DFT results

Task: estimate the r2SCAN+rVV10 result for ordered Sc$_2$Te$_{2.5}$S$_{0.5}$ (#12) (temp. 600 K).
Answer: frequency at which the normalised accumulated lattice thermal conductivity for 100 nm crystallites reaches 50% 47 cm-1 and frequency at which the normalised accumulated lattice thermal conductivity for 100 nm crystallites reaches 90% 103 cm-1

Q: What does r2SCAN meta-GGA give for MnRhTiSe$_4$ (#8) (temp. 300 K)?
A: The frequency at which the normalised accumulated lattice thermal conductivity for 100 nm crystallites reaches 50% is 55 cm-1 and the frequency at which the normalised accumulated lattice thermal conductivity for 100 nm crystallites reaches 90% is 122 cm-1.

Task: estimate the r2SCAN+rVV10 result for Ga$_5$As$_3$Se$_3$ (#25) (temp. 600 K).
Answer: frequency at which the normalised accumulated lattice thermal conductivity for 100 nm crystallites reaches 50% 60 cm-1 and frequency at which the normalised accumulated lattice thermal conductivity for 100 nm crystallites reaches 90% 134 cm-1

Task: estimate the r2SCAN meta-GGA result for PbSb2O6-type SrSb2O6 (P-31m) (at 600 K).
Answer: frequency at which the normalised accumulated lattice thermal conductivity for 100 nm crystallites reaches 50% 86 cm-1 and frequency at which the normalised accumulated lattice thermal conductivity for 100 nm crystallites reaches 90% 303 cm-1

Q: What does r2SCAN meta-GGA give for LaY$_3$Sc$_4$O$_{12}$ (#6) (temp. 600 K)?
A: The frequency at which the normalised accumulated lattice thermal conductivity for 100 nm crystallites reaches 50% is 69 cm-1 and the frequency at which the normalised accumulated lattice thermal conductivity for 100 nm crystallites reaches 90% is 354 cm-1.

Q: What does r2SCAN meta-GGA give for kieserite-type MgSeO$_4$·H$_2$O (temp. 300 K)?
A: The frequency at which the normalised accumulated lattice thermal conductivity for 100 nm crystallites reaches 50% is 75 cm-1.

Q: What does r2SCAN+U give for MnVO(PO$_4$) (#2) (temp. 300 K)?
A: The frequency at which the normalised accumulated lattice thermal conductivity for 100 nm crystallites reaches 50% is 91 cm-1 and the frequency at which the normalised accumulated lattice thermal conductivity for 100 nm crystallites reaches 90% is 245 cm-1.

Task: estimate the r2SCAN+rVV10 result for Bi$_2$Sn$_2$Te$_5$ (#164) (temp. 300 K).
Answer: frequency at which the normalised accumulated lattice thermal conductivity for 100 nm crystallites reaches 50% 40 cm-1 and frequency at which the normalised accumulated lattice thermal conductivity for 100 nm crystallites reaches 90% 66 cm-1

Q: What does r2SCAN+rVV10 give for Cs$_3$As$_2$Cl$_9$ (#164) (temp. 300 K)?
A: The frequency at which the normalised accumulated lattice thermal conductivity for 100 nm crystallites reaches 50% is 32 cm-1 and the frequency at which the normalised accumulated lattice thermal conductivity for 100 nm crystallites reaches 90% is 185 cm-1.

Q: What does r2SCAN meta-GGA give for Ba$_4$Cu$_3$SnO$_9$ (#223) (temp. 600 K)?
A: The frequency at which the normalised accumulated lattice thermal conductivity for 100 nm crystallites reaches 50% is 62 cm-1 and the frequency at which the normalised accumulated lattice thermal conductivity for 100 nm crystallites reaches 90% is 196 cm-1.

Q: What does r2SCAN meta-GGA give for La$_2$GeO$_4$(CO$_3$) (#2) (temp. 300 K)?
A: The frequency at which the normalised accumulated lattice thermal conductivity for 100 nm crystallites reaches 50% is 62 cm-1 and the frequency at which the normalised accumulated lattice thermal conductivity for 100 nm crystallites reaches 90% is 235 cm-1.

Q: What does r2SCAN+rVV10 give for CuIn2AsTe2 (I-4m2) (at 600 K)?
A: The frequency at which the normalised accumulated lattice thermal conductivity for 100 nm crystallites reaches 50% is 45 cm-1 and the frequency at which the normalised accumulated lattice thermal conductivity for 100 nm crystallites reaches 90% is 87 cm-1.

Task: estimate the r2SCAN meta-GGA result for BaMg$_2$Si$_2$O$_7$ (#15) (temp. 300 K).
Answer: frequency at which the normalised accumulated lattice thermal conductivity for 100 nm crystallites reaches 90% 362 cm-1

Task: estimate the r2SCAN meta-GGA result for AgScP$_2$O$_7$ (#14) (temp. 300 K).
Answer: frequency at which the normalised accumulated lattice thermal conductivity for 100 nm crystallites reaches 50% 147 cm-1

Q: What does r2SCAN+U give for Sr$_6$Co$_5$O$_{15}$ (#5) (temp. 300 K)?
A: The frequency at which the normalised accumulated lattice thermal conductivity for 100 nm crystallites reaches 50% is 83 cm-1 and the frequency at which the normalised accumulated lattice thermal conductivity for 100 nm crystallites reaches 90% is 356 cm-1.

Task: estimate the r2SCAN meta-GGA result for albite NaAlSi$_3$O$_8$ (temp. 300 K).
Answer: frequency at which the normalised accumulated lattice thermal conductivity for 100 nm crystallites reaches 90% 570 cm-1

Task: estimate the r2SCAN+U+rVV10 result for Cs$_4$Mn$_3$Cl$_{10}$ (#139) (temp. 300 K).
Answer: frequency at which the normalised accumulated lattice thermal conductivity for 100 nm crystallites reaches 50% 45 cm-1 and frequency at which the normalised accumulated lattice thermal conductivity for 100 nm crystallites reaches 90% 171 cm-1

Task: estimate the r2SCAN+rVV10 result for GaSiTe (#166) (temp. 300 K).
Answer: frequency at which the normalised accumulated lattice thermal conductivity for 100 nm crystallites reaches 50% 71 cm-1 and frequency at which the normalised accumulated lattice thermal conductivity for 100 nm crystallites reaches 90% 193 cm-1

Q: What does r2SCAN+rVV10 give for Mn$_2$SnS$_6$ (#12) (temp. 600 K)?
A: The frequency at which the normalised accumulated lattice thermal conductivity for 100 nm crystallites reaches 50% is 82 cm-1 and the frequency at which the normalised accumulated lattice thermal conductivity for 100 nm crystallites reaches 90% is 156 cm-1.